DFT results

At the HSE06 + SOC level, RuTaP [Pnma, No. 62] shows a σ/τ at zero doping and T = 300 K of 84 ×10¹⁸ per Ω m s, a σ/τ at zero doping and T = 600 K of 85 ×10¹⁸ per Ω m s and a σ/τ at zero doping and T = 900 K of 86 ×10¹⁸ per Ω m s. At the r²SCAN level, the Cs2H2SiP4O14(10-1) surface [P-1, No. 2] (top layer H (out of HP), then O, Cs, O, P (out of HP) and O) shows a surface formation energy of 0.18 J/m2. At the r²SCAN level, the PdNb2Ta2(115) surface [Fmmm, No. 69] shows a surface formation energy of 2.31 J/m2. At the PET-MAD-S 1.6 (machine-learned potential) level, Mo3NbHf2 [R-3m, No. 166] (-1% biaxial strain in the (0001) plane) shows a mean atomic volume of 18.1 Å^3/atom. According to r²SCAN, Ir3Si7 [Im-3m, No. 229] has an E above hull of 60 meV per atom, an energy of cohesion of 5.88 eV/atom, a crystallographic density Dx of 8.70 g/cc and a SOC-corrected formation energy of -0.460 eV/atom. According to HSE06, ZnFe3C [Pm-3m, No. 221] has a density of states within about 0.4 eV of the Fermi energy of 0.432 states/eV per atom, a DOS spin polarization near EF of -61.45 % and a largest on-site spin moment of 2.950 Bohr magnetons. At the r2SCAN+rVV10 with HSE06 band edges level, F-43m AlAs(111)A on Pnma BiF3(101) shows a valence-band offset (AlAs minus BiF3) of 3.48 eV. At the BLYP level, IrBaSbO6 [P312, No. 149] (remark: doubtful: it includes the strain energy of another functional's geometry) shows a formation energy of -1.54 eV/atom. At the r2SCAN, from the optical spectrum level, La3P2Te [P-3m1, No. 164] shows a free-carrier plasma energy of 2.94 eV. At the r²SCAN level, Mg7Y3 [C2/m, No. 12] shows a lightness (L*) of 81, a color coordinate a* of 2, a b* coordinate in CIELAB colour space of 0.00 and a CIELAB chroma of 2. According to r²SCAN, Ir2NiCr2 [C2/m, No. 12] has a magnetization M of 0.00 μ_B/atom. At the PET-OMat-S (machine-learned potential) level, Ni4SrBa [Immm, No. 71] shows a Voigt–Reuss–Hill shear modulus of 30.37 GPa, an isotropic Young's modulus in the Voigt–Reuss–Hill (VRH) scheme of 77.40 GPa, a Poisson's ratio (Hill) of 0.274, a longitudinal wave velocity of the polycrystalline aggregate of 4.032 km/s, a polycrystalline transverse sound velocity of 2.249 km/s and an elastic-constant Debye temperature TD of 269.4 K. According to r²SCAN, the CuEuTeF(102) surface [P4/nmm, No. 129] (top layer CuF, then Te) has a sphere-integrated magnetisation of the outermost europium atoms of 6.71 Bohr magnetons. At the PBEsol level, Sc2Se [P63mc, No. 186] shows a formation energy of -1.05 eV/atom. According to r²SCAN, W2NiPt8 [C2/m] has an electric field gradient (EFG) Vzz at tungsten nuclei of 3.90 ×10²¹ V/m², a ηQ(W) of 0.01, an electric field gradient (EFG) Vzz at nickel nuclei of 4.86 ×10²¹ V/m², a magnitude of the Ni quadrupole coupling constant of 19.0 MHz and a frequency of the uppermost Ni NQR line of 9.69 MHz. According to r2SCAN + SOC, ScAlO3 perovskite [Pnma] has a spin splitting ΔEVB of 0.00 meV, an α (VB spin splitting) of 0.00 eV Å, an energy separation of the spin-split conduction bands of 0.00 meV and a CB spin-splitting coefficient α of 0.00 eV Å.